Q: What does rev-vdW-DF2 give for a Ge1 N4 Si2(010) slab (P21/m, monoclinic) (slab thickness = 7.4 Å)?
A: The surface ionization energy is 6.01 eV.

Task: estimate the r2SCAN+rVV10 result for GaSb3STe5 (R3m) (at 2 GPa).
Answer: lowest optical phonon at the zone centre (negative if imaginary) 21.21 cm⁻¹

Task: estimate the r2SCAN+rVV10 result for Ag1 Ca1 Sc1 Te3 (P21/m, monoclinic).
Answer: bulk modulus 44 GPa

Task: estimate the DFT-r2SCAN result for Co2 Cu1 Ni1 O4 (P2/m, monoclinic).
Answer: density 6.547 g/cm³, mean distance to the nearest neighbour 1.845 Å, lattice constant a 4.892 Å, lattice constant b 2.804 Å, lattice constant c 5.856 Å and β of the conventional cell 106.2 °

Q: What does r2SCAN+rVV10 give for C10H8CdCl2N2 (Pban, orthorhombic)?
A: The energy above hull is 189 meV/atom, the cohesive energy is 4.95 eV/atom and the density is 2.15 g/cm³.

Q: What does r2SCAN + SOC give for hole transport in Hf2 Mg1 O5 (Cmcm, orthorhombic)?
A: The highest power factor over relaxation time (300 K) is 14 ×10¹⁰ W/(m K² s), the highest power factor over relaxation time (600 K) is 29 ×10¹⁰ W/(m K² s) and the highest power factor over relaxation time (900 K) is 38 ×10¹⁰ W/(m K² s).

Task: estimate the r2SCAN+rVV10 result for the Al(111)/Ru7B3(0001) interface.
Answer: work of separation 4.93 J/m², shortest distance across 2.42 Å and contact potential -0.575 eV

Q: What does optPBE-vdW give for KAuF6 (R-3m)?
A: The computed smallest direct gap is 1.971 eV.

Task: estimate the DFT-r2SCAN result for O6 Pr1 Sb1 Sr2 (P21/c, monoclinic).
Answer: mean Bader basin volume (Sr) 17.0 Å³, mean Bader basin volume (Pr) 16.8 Å³, mean Bader basin volume (Sb) 9.0 Å³ and mean Bader basin volume (O) 15.0 Å³

Task: estimate the r2SCAN+rVV10 with HSE06 band edges result for a Sr vacancy (VSr) in Ga1 P1 Si1 Sr2 (P21/m, monoclinic) (at (0.18, 0.25, 0.4), Wyckoff 2e, for the growth condition that minimizes the defect's E_f) (remark: further charges may be stable).
Answer: formation energy with Fermi level in mid gap 2.96 eV

Task: estimate the HSE06 + SOC result for the junction between CdSe and CdTe, strained to CdSe0.5Te0.5 (110).
Answer: electron barrier from the first layer into the second 0.870 eV, hole barrier from the first layer into the second -0.772 eV, computed first layer's gap 1.13 eV and computed second layer's gap 1.22 eV

Q: What does r2SCAN + SOC give for conduction electrons in Ca1 Sn5 Te6 (C2/m, monoclinic) (remark: The undoped crystal's own electrons and holes change the coefficient by 10 μV/K or more up to 10¹⁸ per cm³ at 600 K and up to 10¹⁹ at 900 K, and the second set's often at heavier doping and lower temperature too. Those values hang on the gap, and on giving electrons and holes the same relaxation time. r2SCAN usually makes a gap too narrow. HSE06 gives these bands a gap of 0.51 eV)?
A: The Seebeck coefficient at 600 K (doping 1e+18 per cm³) is -420 μV/K, the Seebeck coefficient at 600 K (doping 1e+19 per cm³) is -356 μV/K, the Seebeck coefficient at 600 K (doping 1e+20 per cm³) is -207 μV/K and the Seebeck coefficient at 600 K (doping 1e+21 per cm³) is -80 μV/K.

Task: estimate the DFT-PBEsol result for Au1 Rb1 S2 (P4/mbm, tetragonal).
Answer: volume 26.0 Å³ per atom

Task: estimate the r2SCAN+rVV10 result for Mg7 Nd2 (R-3m, rhombohedral).
Answer: bulk modulus 41 GPa

Q: What does r2SCAN+rVV10 give for rock-salt SrTe (Fm-3m)?
A: The energy above hull is 0.0 meV/atom, the cohesive energy is 4.26 eV/atom, the density is 4.83 g/cm³ and the formation energy with spin-orbit coupling is -2.032 eV/atom.
Measurements on it find a cohesive energy of 660 kJ/mol (heats of formation) and a density of 4.83 g/cm³ (rock-salt).

Q: What does DFT-r2SCAN give for Cu3 Si2 Y1 (C2/m, monoclinic)?
A: The absorption of a small sphere in water (400 to 700 nm) is 18 μm²/μm³ and the absorption of a small sphere in water (700 to 1350 nm) is 6.9 μm²/μm³.

Q: What does DFT-r2SCAN give for Fe5C2 (C2/c)?
A: The electrons per atom (filled shells, Fe 3d) is 6.6, the band centre from the Fermi level (filled shells, Fe 3d) is -2.99 eV, the electrons per atom (filled shells, C 2p) is 3.5 and the band centre from the Fermi level (filled shells, C 2p) is -5.75 eV.

Q: What does AM05 give for Pt1 Sc1 Y1 (P4/nmm, tetragonal)?
A: The energy of formation is -0.84 eV per atom.

Task: estimate the DFT-HSE06 result for Br2 I4 Rb2 V1 (C2/m, monoclinic).
Answer: computed band gap 1.04 eV

Q: What does DFT-r2SCAN give for Rh5 Sn1 Ti2 (Pbam, orthorhombic)?
A: The bulk modulus is 216 GPa.

Q: What does DFT-r2SCAN give for MgPt5Te (P4/mmm)?
A: The field gradient Vzz (Mg) is -0.19 ×10²¹ V/m², the field gradient's asymmetry (Mg) is 0.00, the quadrupole coupling size (Mg) is 0.913 MHz, the highest NQR line (Mg) is 0.274 MHz, the field gradient Vzz (Te) is 3.35 ×10²¹ V/m² and the field gradient's asymmetry (Te) is 0.00.

Q: What does DFT-r2SCAN give for Ca1 Ge4 O12 Y2 (Cmme, orthorhombic) (T = 600 K)?
A: The lattice thermal conductivity (a) is 2.0 W/(m K), the lattice thermal conductivity (b) is 1.8 W/(m K) and the lattice thermal conductivity (c) is 2.1 W/(m K).

Task: estimate the DFT-r2SCAN result for Au1 La1 O2 (Immm, orthorhombic) (T = 600 K).
Answer: frequency below which heat is carried in 100 nm grains (50%) 58 cm-1 and frequency below which heat is carried in 100 nm grains (90%) 249 cm-1

Q: What does DFT-r2SCAN give for P1 Sn3 Y5 (P63/mcm, hexagonal)?
A: The resistivity times mean free path along worst axis is 249 ×10⁻¹⁶ Ω m².